Calculated properties

r²SCAN run on N2TiZn [I-42d], temperature: 600 K finished: cubic forces at classical thermal displacements percent of harmonic = 23, four phonon percent of heat carrying phonons scattering = 9, tunnelling percent of conductivity = 2
PBEsol run on LuN3W [P21/m] finished: density = 9.125 g/cm³, mean distance to the nearest neighbour = 1.950 Å, lattice constant a = 5.613 Å, lattice constant b = 3.461 Å, lattice constant c = 7.740 Å, β of the conventional cell = 104.0 °